## Sr3CaHf4O12 in Pm, Ca vacancy
HSE results
double donor level (2+/+) above E$_v$: 0.32 eV
double donor level (2+/+) below E$_c$: 5.59 eV

## monoclinic ZrMgCu$_2$O$_4$ in P2/m
r²SCAN results
mass per unit volume: 5.04 g/cm3
signed distance to the hull of all other phases (positive above): 68 meV atom⁻¹
energy of cohesion: 5.59 eV atom⁻¹

## orthorhombic Ta$_2$O$_5$ in Pmmn, germanium atom occupying an oxygen lattice site (Ge$_{\mathrm{O}}$) (site 1 of 3), 5% Ge
DSH results
remark: doubtful
computed max. energy gap near E$_F$: 1.866 eV
lab value: undoped Ta2O5 (phase not stated): band gap = 4.1 eV (approximate value)

## tetragonal BeAs$_2$O$_6$ in P4$_2$/mnm
r²SCAN results
volume: 8.5 Å³ per atom

## tetragonal GaCuBaSi$_2$ in I$\bar{4}$m2
HISS results
computed energy gap: 0.00 eV

## rhombohedral Bi$_3$AsTe$_6$ in R3m
HSE results
computed energy gap: 0.77 eV

## tetragonal La$_3$Ge$_2$ in P4/mbm
r²SCAN results
La-4f N(E$_F$) per eV per La atom: 0.058
Ge-4s N(E$_F$) per eV per Ge atom: 0.010
Ge-4p N(E$_F$) per eV per Ge atom: 0.17

## tetragonal Zn$_4$PdSr$_2$Ge$_3$ in P$\bar{4}$m2
r²SCAN results
ρλ product along the least favorable axis: 38.4 ×10⁻¹⁶ Ω m²